First-principles data

HSE06 gives trigonal AgSbTe2 (space group P3m1) a unit cell volume (Z = 1) of 126.5 Å³ and a volume per atom of 31.62 Å³.

PBE predicts that orthorhombic Ag5CuSn2 (space group Pmm2) has a cell volume of 149.5 Å³ and a number of formula units Z of 1.

r²SCAN predicts that orthorhombic LiNiPa2S5 (space group Cmc2_1) has a conventional cell volume (Z = 4) of 662.4 Å³ and a volume per atom of 18.40 Å³.

r²SCAN+D3(BJ) predicts that triclinic C12H12N2Te2 (space group P-1) has a volume of the unit cell of 315.0 Å³, a number of atoms in the cell of 28 and a volume per atom of 11.25 Å³.

r²SCAN gives YAP (YAlO3) a cell volume of 203.5 Å³ and a number of formula units Z of 4.

TPSS gives cubic MgO (space group Fm-3m) a conventional cell volume (8 atoms) of 75.66 Å³.

EAM (force field) gives ZrFeNi6 (space group P4/mmm) a unit cell volume of 93.98 Å³, a number of formula units Z of 1 and a volume per atom of 11.75 Å³.

HSE06 gives monoclinic NbW5 (space group C2/m) a cell volume of 193.1 Å³, a number of formula units Z of 2 and a volume per atom of 16.09 Å³.

HSE06 predicts that orthorhombic ZnGeP2 (space group Pmc2_1) has a cell volume (8 atoms) of 161.0 Å³.

HSE06 gives chalcopyrite BeSiN2 a cell volume V of 132.3 Å³ and a number of formula units Z of 4.

PET-OMat-S (machine-learned potential) gives ilmenite-type MnGeO3 (space group R-3) a cell volume V (hexagonal axes) of 328.2 Å³ and a number of atoms in the cell of 30.

r²SCAN predicts that orthorhombic Ba4CoFeN4 (space group Pnma) has a unit cell volume of 862.8 Å³ and a number of atoms in the cell of 40.